## Cs2Ir9Al7Sb2 (space group P4/nmm)
r2SCAN+rVV10 results
volume of the conventional unit cell (40 atoms): 816.4 Å³

## Zr2Co3Ni (space group R-3m)
SevenNet-l3i5 (machine-learned potential) results
volume of the conventional unit cell (hexagonal axes): 249.0 Å³
number of formula units Z: 3
volume per atom: 13.83 Å³

## TaMoN2 (space group P3m1)
r2SCAN results
volume of the conventional unit cell: 166.4 Å³
number of atoms in the cell: 16

## KLi2AuO2 (space group P1)
vdW-DF-C09 results
remark: doubtful: it relaxed to a cell whose proportions differ from the given one's by over 8%
volume of the conventional unit cell: 177.9 Å³
number of atoms in the cell: 12

## NiGeO3 (space group R-3)
HSE06 results
volume of the conventional unit cell (hexagonal axes, 30 atoms): 287.7 Å³

## CuAlOTe (space group P4/nmm)
r2SCAN results
volume of the conventional unit cell (Z = 2): 126.6 Å³

## ordered Hf0.5Ti1.5Sn (space group P-6m2)
PET-MAD-S 1.6 (machine-learned potential) results
volume of the conventional unit cell (6 atoms): 114.4 Å³

## Zr3Pd2InN (space group Fd-3m)
PBEsol results
volume of the conventional unit cell: 1852 Å³
number of atoms in the cell: 112
volume per atom: 16.54 Å³

## CdPb4Se5 (space group I4/mmm)
r2SCAN results
volume of the conventional unit cell: 568.4 Å³
number of atoms in the cell: 20

## BeAl2Sn2N4 (space group P2_1)
r2SCAN+rVV10 results
volume of the conventional unit cell: 920.9 Å³
number of formula units Z: 8

## Ba2Hf3O8 (space group C2/m)
PBEsol results
volume of the conventional unit cell: 415.9 Å³
number of formula units Z: 2
volume per atom: 15.99 Å³

## ordered W0.75Mo0.25Se2 (space group Imm2)
PBE+D3(BJ) results
volume of the conventional unit cell (24 atoms): 476.1 Å³

## HfTaNbWSi2 (space group Cm)
PET-OMAD-S (machine-learned potential) results
volume of the conventional unit cell: 191.6 Å³
number of atoms in the cell: 12

## Mo2W7 (space group P-3m1)
r2SCAN results
volume of the conventional unit cell: 143.3 Å³
number of atoms in the cell: 9

## Bi5AsSb2Se4Te8 (space group Pm)
rev-vdW-DF2 results
volume of the conventional unit cell: 627.6 Å³
number of formula units Z: 1
volume per atom: 31.38 Å³

## AuSn2Bi (space group Cmcm)
r2SCAN+rVV10 results
volume of the conventional unit cell: 440.5 Å³
number of atoms in the cell: 16

## NaCrCl3 (space group C2/c)
r2SCAN+U results
volume of the conventional unit cell: 453.2 Å³
number of formula units Z: 4

## LuInOSe2 (space group P4/nmm)
r2SCAN+D3(BJ)-ATM results
volume of the conventional unit cell: 204.2 Å³
number of formula units Z: 2
volume per atom: 20.42 Å³

## YbGa (space group Pm-3m)
PBE results
volume of the conventional unit cell (Z = 1): 46.56 Å³
volume per atom: 23.28 Å³

## SrCaTi2O6 (space group I-42m)
MACE-MPA-0 (machine-learned potential) results
volume of the conventional unit cell (20 atoms): 237.6 Å³

## ZrAuGe (space group P-6m2)
HSE06 results
volume of the conventional unit cell: 109.2 Å³
number of atoms in the cell: 6

## Ca2Pt (space group P-62m)
r2SCAN results
volume of the conventional unit cell (9 atoms): 231.3 Å³
volume per atom: 25.70 Å³

## rhombohedral PbZrO3 (space group R3m)
PBEsol results
remark: doubtful: two programs disagree under PBEsol
volume of the conventional unit cell (hexagonal axes, 15 atoms): 217.8 Å³

## V2MoO6 (space group P4_2/mnm)
PBEsol results
volume of the conventional unit cell: 179.0 Å³
number of atoms in the cell: 18

## BaSO3 (space group P2_1/m)
r2SCAN results
volume of the conventional unit cell (Z = 2): 163.7 Å³

## Ga4P2SbAs (space group I-4)
GFN1-xTB (tight binding) results
volume of the conventional unit cell: 388.0 Å³
number of formula units Z: 2

## MgZnIn4N4F4 (space group F-43m)
SevenNet-0 (machine-learned potential) results
volume of the conventional unit cell: 819.3 Å³
number of atoms in the cell: 56
volume per atom: 14.63 Å³

## WGeSi (space group Cmmm)
LDA results
volume of the conventional unit cell: 166.8 Å³
number of formula units Z: 4

## Si2CGe (space group P-4m2)
PBE results
volume of the conventional unit cell: 61.59 Å³
number of atoms in the cell: 4

## La27Ir17Au (space group P1)
r2SCAN results
volume of the conventional unit cell: 1211 Å³
number of atoms in the cell: 45

## Ba4Mo3O13 (space group I-43m)
PBE results
volume of the conventional unit cell (Z = 2): 709.2 Å³

## K2Ti3O6 (space group P2_1/m)
r2SCAN results
volume of the conventional unit cell (Z = 2): 290.2 Å³